r²SCAN+rVV10 run on Pm-3m CoAl(100) on Fm-3m GeTe(100) (remark: this method failed a lab check: work of separation) finished: work of separation = 3.57 J/m²
r²SCAN+rVV10 run on Ir(111) on K-ended KMgF3(001) (cubic perovskite structure) (remark: this method failed a lab check: a work of adhesion's change between two substrates) finished: work of separation = 0.37 J/m², work of adhesion (at most twice the metal's surface energy) = 0.37 J/m², contact angle = 151 degrees